Compound & Symmetry & Case & Method & Remark & Direction-averaged hole mass m$_{h}$ (harmonic mean) [m_0] \\
\hline
monoclinic C$_{2}$As$_{2}$F$_{12}$N$_{2}$Te$_{4}$ & P2$_{1}$/c & at p = 2 GPa & DFT (LDA) & doubtful & 2.614 \\